NaBiP2Se6 in Pc was studied in DFT (r2SCAN), where its E_f equals -0.44 eV per atom.
LuPdAl2 in Cmcm was studied in DFT (PBEsol), where its cell volume per atom equals 17.9 A^3/atom.
GeSi4Te2 in R-3m was studied in DFT (r2SCAN), where its cell volume per atom equals 24.4 A^3/atom.
SbCN3 in R-3c was studied in PBE0, where its E_f equals 0.41 eV per atom.
WRe in Pm-3m was studied in optB86b-vdW (remark: doubtful), where its average Fermi velocity equals 5.882 10⁵ m/s.
CsCoO2 in Immm was studied in r2SCAN+U, where its cell volume per atom equals 20.5 A^3/atom.
RbDyO2 in R-3m was studied in DFT (r2SCAN), where its E_f equals -2.98 eV per atom.
Within r2SCAN+D4, LuOAt in P21/m is found to have a cell volume per atom of 28.1 A^3/atom.
AlB2-type TiB2 in P6/mmm (+1.2% uniaxial deformation along [1-100]) was studied in PET-MAD-S 1.6 (machine-learned potential), where its frequency of the lowest Γ-point optical mode (negative values denote imaginary frequencies) equals 478.4 cm-1.
In experiments on BiIrSe (pyrite type, P213), the density is 12.82 g/cm³ (298 K, ordered, X-ray density). BiIrSe in P-3m1 was studied in r2SCAN+rVV10, where its ρ equals 10.67 g cm⁻³, its cohesive energy per atom equals 4.29 eV per atom and its density of states at the Fermi energy equals 0.573 per eV per atom.
In the lab, ScN (Fm-3m) shows a band gap of 0.9 eV. Within hybrid DFT (HSE06), rock salt ScN is found to have a theoretical Eg of 0.91 eV.
BaV6O12 in I4/m was studied in r2SCAN+U (remark: the magnetic order is undecided), where its net magnetic moment μ equals 0.42 μ_B/atom.